Computed values

At the r2SCAN+rVV10 level, SiBi4Te7 in P-3m1 (+1.5% biaxial strain in the (0001) plane) shows an energy relative to the unstrained cell of 3.229 meV/atom and a mean in-plane stress, positive in tension of 1.031 GPa.

At the r²SCAN level, CaRh4O8 in R-3m (remark: metallic, and in good metals electrons carry most of the heat) shows a bulk over shear modulus of 1.74, a longitudinal sound speed of 5.43 km/s, a transverse sound speed of 3.10 km/s, a mean sound speed of 3.44 km/s, a Debye temperature of 434 K and a minimum lattice thermal conductivity of 1.2 W/(m K).